Pd2Pt3Ag4 [Fmm2, no. 42] | EAM (force field) | bulk elastic modulus: 167 GPa
TaGe2 [P6222, no. 180] | LDA | bulk elastic modulus: 174 GPa